Computed values

Ac2GeCl2 [P-3m1], at 600 K | r2SCAN+rVV10 | wavenumber below which vibrational modes carry 50% of the heat current 35 cm-1 | wavenumber below which vibrational modes carry 90% of the heat current 93 cm-1
cubanite (CuFe2S3) [Pnma, #62], at 300 K | r²SCAN | wavenumber below which vibrational modes carry 50% of the heat current 39 cm-1 | wavenumber below which vibrational modes carry 90% of the heat current 76 cm-1
Pt3In7 [Im-3m], at 300 K | r²SCAN | wavenumber below which vibrational modes carry 50% of the heat current 29 cm-1 | wavenumber below which vibrational modes carry 90% of the heat current 74 cm-1
rhombohedral BiMg2FeO6 [R3, #146], at 600 K | r2SCAN+U | wavenumber below which vibrational modes carry 50% of the heat current 63 cm-1 | wavenumber below which vibrational modes carry 90% of the heat current 114 cm-1
LiNbO3-type ZnGeO3 [R3c], at 300 K | r²SCAN | wavenumber below which vibrational modes carry 50% of the heat current 77 cm-1 | wavenumber below which vibrational modes carry 90% of the heat current 239 cm-1
rhombohedral Sr2NCl [R-3m, #166], at 300 K | r²SCAN | wavenumber below which vibrational modes carry 50% of the heat current 76 cm-1 | wavenumber below which vibrational modes carry 90% of the heat current 143 cm-1
tetragonal CuAlGeTe4 [I-4, #82], at 600 K | r2SCAN+rVV10 | wavenumber below which vibrational modes carry 50% of the heat current 34 cm-1 | wavenumber below which vibrational modes carry 90% of the heat current 67 cm-1
tetragonal FeGeMoO6 [P42nm, #102], at 600 K | r2SCAN+U | wavenumber below which vibrational modes carry 50% of the heat current 91 cm-1 | wavenumber below which vibrational modes carry 90% of the heat current 243 cm-1
tetragonal Na5Y4Si4O16F [I-4, #82], at 300 K | r²SCAN | wavenumber below which vibrational modes carry 50% of the heat current 62 cm-1 | wavenumber below which vibrational modes carry 90% of the heat current 265 cm-1
CoPtO2 [R-3m], at 300 K | r2SCAN+U | wavenumber below which vibrational modes carry 50% of the heat current 107 cm-1 | wavenumber below which vibrational modes carry 90% of the heat current 293 cm-1
rhombohedral Sr3MgPdO6 [R-3c, #167], at 300 K | r²SCAN | wavenumber below which vibrational modes carry 50% of the heat current 72 cm-1 | wavenumber below which vibrational modes carry 90% of the heat current 194 cm-1
orthorhombic BaSr3Ge2 [Pmc21, #26], at 600 K | r²SCAN | wavenumber below which vibrational modes carry 50% of the heat current 32 cm-1 | wavenumber below which vibrational modes carry 90% of the heat current 108 cm-1